Crystal	Symmetry	Method	Remark	Result
H1 Na1 Pd1	P4/mmm, tetragonal	r2SCAN	-	volume of the conventional unit cell 41.28 Å³; number of atoms in the cell 3
In1 Sc1 Se2	Amm2, orthorhombic	PBEsol	-	volume of the conventional unit cell (8 atoms) 175.3 Å³
C4 N4 O4 Si1	P21/c, monoclinic	r2SCAN+D3(BJ)	-	volume of the conventional unit cell (52 atoms) 718.2 Å³
antifluorite K2Se	Fm-3m	PET-MAD-S 1.6 (machine-learned potential)	-	volume of the conventional unit cell 449.8 Å³; number of atoms in the cell 12
HfAu2	I4/mmm	PBEsol	-	volume of the conventional unit cell 107.8 Å³; number of formula units Z 2
α-SnS	Pnma	PET-OMat-S (machine-learned potential)	-	volume of the conventional unit cell 205.2 Å³; number of formula units Z 4
Mo1 N2 Ti3	Imm2, orthorhombic	r2SCAN	-	volume of the conventional unit cell (Z = 2) 149.1 Å³
MgZnTe2	P-4m2	PBEsol	-	volume of the conventional unit cell 122.2 Å³; number of formula units Z 1
Br6 Ca1 Ti1	R-3, rhombohedral	SevenNet-l3i5 (machine-learned potential)	-	volume of the conventional unit cell (hexagonal axes) 759.5 Å³; number of atoms in the cell 24
Mg2 S1 Se5 Zn4	P3m1, trigonal	MACE-MPA-0+D3(BJ) (machine-learned potential)	-	volume of the conventional unit cell (Z = 1) 280.3 Å³
spinel Sn3N4	Fd-3m, cubic	WC	-	volume of the conventional unit cell (Z = 8) 735.7 Å³
Al3 B1 S6	P63, hexagonal	r2SCAN	-	volume of the conventional unit cell (20 atoms) 460.4 Å³
Cu4 Pd1 Sr1	F-43m, cubic	SevenNet-0 (machine-learned potential)	-	volume of the conventional unit cell (Z = 4) 377.1 Å³
Ag2CuAl4	R3m	MACE-MPA-0 (machine-learned potential)	-	volume of the conventional unit cell (hexagonal axes) 334.2 Å³; number of formula units Z 3
Co1 Cu1	P4/nmm, tetragonal	PBEsol	-	volume of the conventional unit cell 43.43 Å³; number of atoms in the cell 4; volume per atom 10.86 Å³
B2 Mg1 O6 Sr2	C2/m, monoclinic	WC	-	volume of the conventional unit cell 248.0 Å³; number of atoms in the cell 22
Cs3AgSi4	Pmmn	r2SCAN	-	volume of the conventional unit cell (Z = 2) 571.7 Å³
Li2 O2 Zn1	C2, monoclinic	HSE06	-	volume of the conventional unit cell (Z = 6) 291.0 Å³
F6 Sn1 Tl2	P-3m1, trigonal	PBE	-	volume of the conventional unit cell 164.1 Å³; number of atoms in the cell 9
As3 B2 Ga1	Imm2, orthorhombic	r2SCAN	-	volume of the conventional unit cell (12 atoms) 196.4 Å³
Cs1 H6 In1 Li1 Rb1	P3m1, trigonal	PET-OMat-S (machine-learned potential)	-	volume of the conventional unit cell 175.5 Å³; number of formula units Z 1
O10 Sn3 Ti2	P42/mnm, tetragonal	r2SCAN	-	volume of the conventional unit cell (30 atoms) 342.6 Å³
B4 Hf3 Nb3	Amm2, orthorhombic	mBEEF	-	volume of the conventional unit cell (Z = 2) 264.9 Å³
V2Ni3	I4/mmm	BEEF-vdW	-	volume of the conventional unit cell 117.9 Å³; number of atoms in the cell 10
B1 Pd1	Cmcm, orthorhombic	r2SCAN	-	volume of the conventional unit cell 83.49 Å³; number of formula units Z 4
Rb2Fe3U2O10	P1	PBEsol	-	volume of the conventional unit cell 243.8 Å³; number of formula units Z 1
Cd1 Hg3 S2 Te2	Cmm2, orthorhombic	PBEsol	-	volume of the conventional unit cell 476.0 Å³; number of formula units Z 2
Fe1 H1 Zr1	Pmma, orthorhombic	r2SCAN	doubtful: the cells may be in different spin or electronic states, so their differences needn't come from the stated change	volume of the conventional unit cell (6 atoms) 70.37 Å³
O4 W1 Zn1	P2/c, monoclinic	r2SCAN	-	volume of the conventional unit cell (Z = 2) 131.5 Å³
D019 Mg3Al	-	PBE	-	volume of the conventional unit cell 168.0 Å³; number of formula units Z 2
Nd2W3O12	C2/c	r2SCAN	-	volume of the conventional unit cell 991.4 Å³; number of atoms in the cell 68
Mg4 N6 P1 Sb1	Cm, monoclinic	optPBE-vdW	-	volume of the conventional unit cell (24 atoms) 300.1 Å³